First-principles data

Task: estimate the r2SCAN-L result for TaNbO2Br4I2 in Cm (remark: doubtful: it includes the strain energy of another functional's geometry).
Answer: energy relative to the composition-weighted average of NbOBr$_{2}$I and TaOBr$_{2}$I in their C2/m forms -0.118 meV per atom